ZnRhAs [F-43m] by DFT-r2SCAN → ΔHf -0.27 eV/atom